Simulation summary

Crystal & Symmetry & System & Functional & Remark & Result \\
\hline
KCd2InTe2Se2 & Fmm2, #42 & - & MACE-MPA-0 (machine-learned potential) & doubtful: the cell and its end members may not have kept one structure & mixing energy relative to KCd2InSe4 and KCd2InTe4 in the I-42m structure -5.834 meV/atom \\
NdNiIn & P-62m, #189 & - & DFT-r2SCAN & - & Nd 5d PDOS at E_F (states/eV/Nd atom) 1.06; Ni 3d PDOS at E_F (states/eV/Ni atom) 0.63; In 5s PDOS at E_F (states/eV/In atom) 0.043; In 5p PDOS at E_F (states/eV/In atom) 0.91 \\
Li4InAsO6 & C2, #5 & F_O center, Wyck. 4c, x/a = 0.22, y/b = 0.01, z/c = 0.73 & r²SCAN with HSE06 band edges & - & zero-phonon line energy E_ZPL for capture of a hole by the defect with charge -1 3.39 eV; lattice relaxation energy for hole capture by the -1 charge state 1.51 eV; mean phonon energy of the q → q + 1 hole-capture transition with q = -1 59 meV; lower-bound Huang-Rhys factor for capture of a hole by the defect with charge -1 25.6; classical barrier ΔE_b for non-radiative hole capture in the -1 charge state 0.59 eV; PL peak position for radiative hole capture by the -1 charge state 1.88 eV \\
TlMnBr3 & Pm-3m, #221 & - & DFT-r2SCAN & - & V/N 29.6 Å³ per atom \\
BaVN3 & Cmcm, #63 & - & DFT-r2SCAN & has imaginary modes; without LO-TO splitting & top zone-centre optical mode 1146 cm⁻¹ \\
BaZnP2O7 & P-1, #2 & holes & r²SCAN + SOC & The holes are so heavy that they may hop rather than move in bands, which the calculation assumes & max. power factor/τ (T = 300 K) 5.3 ×10¹⁰ W/(m K² s); max. power factor/τ (T = 600 K) 6.3 ×10¹⁰ W/(m K² s); max. power factor/τ (T = 900 K) 8.6 ×10¹⁰ W/(m K² s) \\
SrCaNiGa & R3m, #160 & - & r²SCAN+rVV10 & - & bulk resistivity times mean free path along the axis where the product is largest 19.5 ×10⁻¹⁶ Ω m² \\
Cs3NdPm2S6 & C2/m & - & DFT-HSE06 & 4f levels left out & calculated minimum direct band gap 3.27 eV \\
Hf2NiSn & P21/m, #11 & - & DFT-r2SCAN & - & plasma energy ħω_p 3.64 eV; rms electron group velocity at E_F 4.06 ×10⁵ m/s; product of resistivity and mean free path 16.0 ×10⁻¹⁶ Ω m²; minimum plasma frequency 2.64 eV; largest principal value of ω_p 4.70 eV; resistivity × MFP along the best axis 10.0 ×10⁻¹⁶ Ω m² \\
La3Au3Bi4 & I-43d, #220 & temperature: 300 K & r²SCAN+rVV10 & - & median heat-carrier MFP 62 nm; median heat-carrier speed 1.7 km s⁻¹; thermal-conductivity-weighted median phonon lifetime 25 ps \\
InGa4P4Sb & Imm2, #44 & neutral V_Ga center (next to 3 P and 1 Sb), pure-element reservoirs, 30-atom supercell & DFT-PBEsol & - & ΔE_f 1.45 eV \\
BaZnGaF7 & P21/c, #14 & - & DFT-r2SCAN & - & electron occupation of the 4p subshell per gallium atom 0.6; gallium 4p band centre (filled states only, valence band top at zero) -3.77 eV; electron occupation of the 2p subshell per fluorine atom 5.7; fluorine 2p band centre (filled states only, valence band top at zero) -2.29 eV \\
PtS & P42/mmc, #131 & - & r²SCAN + SOC & The undoped crystal's own electrons and holes change the coefficient by 10 μV/K or more up to 10¹⁸ per cm³ at 600 K and up to 10¹⁹ at 900 K, and the second set's often at heavier doping and lower temperature too. Those values, of which some even have their sign reversed, hang on the gap, and on giving electrons and holes the same relaxation time. r2SCAN usually makes a gap too narrow. HSE06 gives these bands a gap of 1.48 eV & intrinsic a-axis conductivity normalised by the relaxation time τ at 600 K 0.0094 ×10¹⁸ per Ω m s; intrinsic a-axis conductivity normalised by the relaxation time τ at 900 K 0.19 ×10¹⁸ per Ω m s; σ_cc/τ at zero doping and T = 600 K 0.0083 ×10¹⁸ per Ω m s; σ_cc/τ at zero doping and T = 900 K 0.19 ×10¹⁸ per Ω m s \\
Sr5Al2Sb6 & Pnma & Al vacancy, site 4c at 0.31 0.25 0.8, in the growth that favours it most & r²SCAN+rVV10 with HSE06 band edges & - & ΔE_f(q = -3) with the Fermi energy at the VBM 3.25 eV \\
CsMnBr3 & P63/mmc, #194 & - & r²SCAN+U+rVV10 & - & splitting between the top valence band and the next same-spin band 0.00 eV \\
TaTiGe & P-62m, #189 & - & MACE-MPA-0 (machine-learned potential) & - & lowest optical phonon frequency at Γ (imaginary shown as negative) 93.06 cm⁻¹ \\